DFT results

r²SCAN predicts that Ti6IrGa3 (#11) has a Ti 3d projected DOS at the Fermi level (states/eV per Ti atom) of 0.72, an Ir 5d projected DOS at the Fermi level (states/eV per Ir atom) of 0.25, a Ga 4s projected DOS at the Fermi level (states/eV per Ga atom) of 0.014 and a Ga 4p projected DOS at the Fermi level (states/eV per Ga atom) of 0.13.
r2SCAN+rVV10 with HSE06 band edges predicts that the P(010)/NiCl2(0001) interface has a valence band offset of the film with respect to the substrate of 3.01 eV and a conduction band offset of the film with respect to the substrate of -0.836 eV.